First-principles data

r²SCAN run on monoclinic KBeAs (space group C2/m) finished: minimum matching area on Si(111) within 2% lattice mismatch = 39 Å², lattice mismatch strain with Si(111) at the best simple match = 0.7 %